Computed values

Compound	Space group	Method	Result
LiTlSr₂Br₆	R3	r2SCAN+rVV10	nearest neighbours (Li–Br) 2.79 Å; nearest neighbours (Sr–Br) 3.00 Å; nearest neighbours (Tl–Br) 3.16 Å
MnVO₄	C2/m	r2SCAN+U	mean Bader basin volume (Mn) 8.1 Å³; mean Bader basin volume (V) 6.8 Å³; mean Bader basin volume (O) 13.9 Å³